Simulation summary

HSE run on BaAl2TiO6 (R32) finished: cell volume (hexagonal axes, 30 atoms) = 322.5 Å³
r2SCAN+rVV10 run on Na3La3PaS8 (No. 166) finished: cell volume V (hexagonal axes) = 1191 Å³, number of atoms in the cell = 45
r²SCAN run on Mn2FeS3 (P4/nmm) finished: cell volume = 208.8 Å³, number of atoms in the cell = 12
vdW-DF3-opt2 run on anatase (titanium dioxide) finished: volume of the unit cell (Z = 4) = 137.2 Å³
r²SCAN run on VNi12Ge3 (No. 229) finished: unit-cell volume = 351.4 Å³, number of atoms in the cell = 32
PET-OMat-S (machine-learned potential) run on Na3Au (No. 225) finished: cell volume V (16 atoms) = 401.8 Å³
r²SCAN run on K3W3O10 (No. 63) finished: volume of the conventional unit cell = 867.2 Å³, number of formula units Z = 4, volume per atom = 13.55 Å³
GGA-PBEsol run on V4SnO2Se (No. 187) finished: volume of the conventional unit cell = 101.9 Å³, number of atoms in the cell = 8, volume per atom = 12.74 Å³
r²SCAN run on AuAlS2 (No. 122) finished: cell volume = 333.3 Å³, number of atoms in the cell = 16
r²SCAN run on Ag3AsS3Te (No. 160) finished: volume of the unit cell (hexagonal axes, Z = 3) = 817.2 Å³, volume per atom = 34.05 Å³
r²SCAN run on tetragonal perovskite barium titanate finished: cell volume V = 64.90 Å³, number of formula units Z = 1
r²SCAN run on Ga2ZrO4 (No. 10) finished: cell volume V = 101.0 Å³, number of formula units Z = 1, volume per atom = 14.43 Å³
MACE-MPA-0 (machine-learned potential) run on Sr2In2O5 (No. 123) finished: cell volume V (Z = 1) = 144.0 Å³, volume per atom = 16.01 Å³
r²SCAN run on HfSiC2 (No. 160) finished: conventional cell volume (hexagonal axes, 12 atoms) = 157.3 Å³
r2SCAN+D3(BJ)-ATM+SOC run on Pt2Cu3Ag3 (No. 69) finished: conventional cell volume (Z = 4) = 463.0 Å³
r²SCAN run on Pd5Pt6In (No. 71) finished: volume of the unit cell = 369.8 Å³, number of formula units Z = 2